{"compound": "HgAsP", "space_group": "P1", "method": "DFT (r2SCAN)", "energy above hull [meV/atom]": 83, "cohesive energy [eV/atom]": 2.16, "density [g/cm³]": 7.06, "formation energy with spin-orbit coupling [eV/atom]": 0.076}
{"compound": "PuMnCsF6", "space_group": "P312", "method": "r2SCAN+U", "energy above hull [meV/atom]": 129, "density [g/cm³]": 4.59}
{"compound": "CaAgLiI4", "space_group": "Imma", "method": "r2SCAN+rVV10", "energy above hull [meV/atom]": 17, "cohesive energy [eV/atom]": 3.07, "density [g/cm³]": 4.52, "formation energy with spin-orbit coupling [eV/atom]": -1.225}
{"compound": "MoPa2CaO8", "space_group": "Cmmm", "method": "DFT (r2SCAN)", "energy above hull [meV/atom]": 175, "cohesive energy [eV/atom]": 6.86, "density [g/cm³]": 7.04, "formation energy with spin-orbit coupling [eV/atom]": -3.282}
{"compound": "Zr6BI12", "space_group": "R-3", "method": "r2SCAN+rVV10", "energy above hull [meV/atom]": 0.0, "cohesive energy [eV/atom]": 4.27, "density [g/cm³]": 5.58, "formation energy with spin-orbit coupling [eV/atom]": -1.115}
{"compound": "In2BP3O12", "space_group": "P63/m", "method": "DFT (r2SCAN)", "energy above hull [meV/atom]": 11, "cohesive energy [eV/atom]": 5.39, "density [g/cm³]": 3.84, "measured": "In2BP3O12 (hexagonal): density 3.901 g/cm³ (calculated from X-ray cell)"}
{"compound": "PaBa2Rb3O6", "space_group": "C2/m", "method": "DFT (r2SCAN)", "energy above hull [meV/atom]": 0.0, "cohesive energy [eV/atom]": 5.20, "density [g/cm³]": 5.74, "formation energy with spin-orbit coupling [eV/atom]": -2.735}
{"compound": "copper metagermanate", "space_group": "Pbam", "method": "r2SCAN+U", "energy above hull [meV/atom]": 14, "density [g/cm³]": 5.09, "measured": "CuGeO3 (Pmma): density 5.11 g/cm³"}
{"compound": "NaH3F4", "space_group": "R-3c", "method": "DFT (r2SCAN)", "energy above hull [meV/atom]": 0.0, "cohesive energy [eV/atom]": 3.49, "density [g/cm³]": 2.15}
{"compound": "C12H10Cd2N16", "space_group": "P-1", "method": "r2SCAN+rVV10", "energy above hull [meV/atom]": 335, "cohesive energy [eV/atom]": 4.70, "density [g/cm³]": 2.25}
{"compound": "SrRbI2Br", "space_group": "P4/mmm", "method": "r2SCAN+rVV10", "energy above hull [meV/atom]": 105, "cohesive energy [eV/atom]": 3.34, "density [g/cm³]": 3.53, "formation energy with spin-orbit coupling [eV/atom]": -1.895}
{"compound": "C7H8O2S2", "space_group": "P21/c", "method": "r2SCAN+rVV10", "energy above hull [meV/atom]": 240, "cohesive energy [eV/atom]": 4.61, "density [g/cm³]": 1.69}
{"compound": "ZnNa2GeSe4", "space_group": "I-4", "method": "r2SCAN+rVV10", "energy above hull [meV/atom]": 20, "cohesive energy [eV/atom]": 3.21, "density [g/cm³]": 4.05}
{"compound": "K2HgSe", "space_group": "Fm-3m", "method": "r2SCAN+rVV10", "energy above hull [meV/atom]": 42, "cohesive energy [eV/atom]": 2.25, "density [g/cm³]": 4.91, "formation energy with spin-orbit coupling [eV/atom]": -0.914}
{"compound": "OsCsHCl6", "space_group": "P-1", "method": "r2SCAN+rVV10", "energy above hull [meV/atom]": 38, "cohesive energy [eV/atom]": 3.25, "density [g/cm³]": 4.02, "formation energy with spin-orbit coupling [eV/atom]": -1.078}
{"compound": "Co2CuF6", "space_group": "P42/mnm", "method": "r2SCAN+U", "energy above hull [meV/atom]": 15, "density [g/cm³]": 4.76}
{"compound": "Ag2EuBaTe2F2", "space_group": "P4mm", "method": "DFT (r2SCAN)", "energy above hull [meV/atom]": 19, "cohesive energy [eV/atom]": 4.16, "density [g/cm³]": 6.99, "formation energy with spin-orbit coupling [eV/atom]": -2.126}
{"compound": "LiPO3", "space_group": "P21/c", "method": "DFT (r2SCAN)", "energy above hull [meV/atom]": 0.0, "cohesive energy [eV/atom]": 5.15, "density [g/cm³]": 2.40, "measured": "LiPO3 (monoclinic, P2/c): density 2.461 g/cm³"}
{"compound": "K2P2S6", "space_group": "Immm", "method": "r2SCAN+rVV10", "energy above hull [meV/atom]": 0.0, "cohesive energy [eV/atom]": 3.54, "density [g/cm³]": 2.19}
{"compound": "K3Sb7O9S3", "space_group": "P63", "method": "DFT (r2SCAN)", "energy above hull [meV/atom]": 3, "cohesive energy [eV/atom]": 3.83, "density [g/cm³]": 3.94, "formation energy with spin-orbit coupling [eV/atom]": -1.330}
{"compound": "TaEuCsS4", "space_group": "P21/m", "method": "r2SCAN+rVV10", "energy above hull [meV/atom]": 21, "cohesive energy [eV/atom]": 5.09, "density [g/cm³]": 4.69, "formation energy with spin-orbit coupling [eV/atom]": -1.688}
{"compound": "VRa2F6", "space_group": "P21/c", "method": "r2SCAN+U", "energy above hull [meV/atom]": 34, "density [g/cm³]": 6.18, "formation energy with spin-orbit coupling [eV/atom]": -3.700}
{"compound": "Au2CaGeSe4", "space_group": "I222", "method": "r2SCAN+rVV10", "energy above hull [meV/atom]": 68, "cohesive energy [eV/atom]": 3.74, "density [g/cm³]": 6.63, "formation energy with spin-orbit coupling [eV/atom]": -0.638}
{"compound": "VAcO4", "space_group": "I41/amd", "method": "DFT (r2SCAN)", "energy above hull [meV/atom]": 0.0, "cohesive energy [eV/atom]": 6.55, "density [g/cm³]": 5.79, "formation energy with spin-orbit coupling [eV/atom]": -3.289}